Calculated properties

Crystal; Space group; Functional; Result
Au2Y2Zn; #71; r2SCAN meta-GGA; "unit cell volume 221.8 Å³; number of formula units Z 2"
Mg2SSe2Zn; #156; r2SCAN meta-GGA; volume of the unit cell (12 atoms) 287.0 Å³
Co3Pd3Si2; #47; DFT (PBEsol); "unit cell volume (Z = 1) 97.55 Å³; volume per atom 12.19 Å³"
As2STe2; #160; SevenNet-l3i5+D3(BJ) (machine-learned potential); "conventional cell volume (hexagonal axes) 353.6 Å³; number of formula units Z 3"